formula	space group	case	functional	result
ordered BeZn0.5Cd0.5S0.5Te1.5	#5	-	r2SCAN	formation enthalpy -0.5 eV per atom
Sb4O7	#2	with the lattice vectors of Bi4O7	PBEsol	lowest zone-center optical phonon frequency (negative if imaginary) 27.65 cm-1; mean high-frequency relative permittivity 5.687; polarization-averaged long-wavelength refractive index 2.385
ordered In0.5Ga0.5As	#25	-	OFR2	formation enthalpy 0.0 eV per atom
P42/mnm RuO2(110) on I4/mmm Pa(101)	-	-	r2SCAN+rVV10	ideal work of separation (W_sep) 6.57 J/m2; minimum atom–atom distance between film and substrate 2.17 Å; interfacial contact potential 1.92 eV
Sr12Au5In	Immm	-	r2SCAN	electronic density of states at the Fermi level N(EF) 0.75 per eV per atom
Pd8AuSe2	Cm	-	r2SCAN	elastic modulus c46 8.4 GPa
Ba3SnS4	#123	-	PBEsol	me* 0.21 mₑ
La2Br5	#11	-	r2SCAN+rVV10	mean phonon frequency ⟨ω⟩ for La atoms 107 cm-1; mean phonon frequency ⟨ω⟩ for Br atoms 107 cm-1
alpha-lithium nitridovanadate	-	T = 600 K	r2SCAN	single-grain lattice thermal conductivity κl (a axis, 100 nm grain) 2.7 W/(m K); b-axis lattice thermal conductivity of a single 100 nm grain 2.7 W/(m K); single-grain lattice thermal conductivity κl (c axis, 100 nm grain) 3.5 W/(m K)
Fd-3m Ag2MoO4(110) on C2/c Y2GeO5(20-1)	-	-	r2SCAN+rVV10 with HSE06 band edges	ΔEv (Ag2MoO4 relative to Y2GeO5) 0.777 eV; ΔEc (Ag2MoO4 relative to Y2GeO5) -1.59 eV
Rb2HgCdCl6	I4/m	-	r2SCAN+rVV10	cell volume per atom 28 Å^3/atom
La2MgPd	P4/mmm	-	r2SCAN	plasma frequency 3.88 eV; RMS Fermi velocity 4.47 ×10⁵ m/s; interconnect figure of merit ρλ 15.5 ×10⁻¹⁶ Ω m²; lowest plasma frequency ωp 3.68 eV; ωp,max 3.97 eV; resistivity–mean free path product along the best axis 14.2 ×10⁻¹⁶ Ω m²